Calculated properties

| formula | symmetry | theory | net moment [μB per atom] |
|---|---|---|---|
| KCu2InF8 | I422 | r2SCAN | 0.0 |
| EuY2Se3 | P-3m1 | r2SCAN+rVV10 | 1.2 |
| Y3ScO6 | Pm | r2SCAN | 0.0 |
| Ag2AuF3 | C2/m | r2SCAN | 0.1 |